Computed values

Calculations on NZP-type KZr$_2$P$_3$O$_{12}$ with r²SCAN yield a B/G of 2.52, a longitudinal speed of sound of 7.73 km s⁻¹, a transverse wave speed c$_T$ of 3.94 km s⁻¹, an average sound velocity of 4.42 km s⁻¹, a Debye temperature of 535 K and a minimum lattice contribution to the thermal conductivity of 1.4 W/m-K.